| Compound | Space group | Method | Result |
|---|---|---|---|
| hcp Pt | - | PET-OMat-S (machine-learned potential) | unit cell volume (2 atoms) 31.46 Å³; volume per atom 15.73 Å³ |
| ordered Ga0.5Al0.5P | P3m1 | GFN1-xTB (tight binding) | unit cell volume 87.68 Å³; number of atoms in the cell 4 |
| Ba3PtAu2As3 (barium platinum gold arsenide) | R32 | r2SCAN+D3(BJ) | unit cell volume (hexagonal axes, Z = 3) 718.8 Å³ |
| Ta | Im-3m | GGA-PBEsol | unit cell volume (2 atoms) 35.42 Å³ |
| Ti2ScCaBa2O9 | P-3m1 | r²SCAN | unit cell volume 193.6 Å³; number of formula units Z 1 |
| TmCd2 | P6/mmm | r²SCAN | unit cell volume (3 atoms) 70.08 Å³; volume per atom 23.36 Å³ |
| LiBa4YIr2O12 | R-3m | r²SCAN | unit cell volume (hexagonal axes) 846.6 Å³; number of atoms in the cell 60; volume per atom 14.11 Å³ |
| TaN (tantalum nitride) | I4_1md | r²SCAN | unit cell volume 86.16 Å³; number of atoms in the cell 8 |